## monoclinic LiZn2BO4 in Pc
PET-OMAD, quasi-harmonic to first order, at constant pressure (on a structure that the potential relaxed and DFT didn't) results
molar heat capacity Cp at 300 K using a machine-learning force field: 137.6 J/(mol K)

## tetragonal RbNbWO6 in P41
r2SCAN, quasi-harmonic to first order, at constant pressure, with the electrons' part, if any results
r2SCAN isobaric heat capacity at 300 K: 172.8 J/(mol K)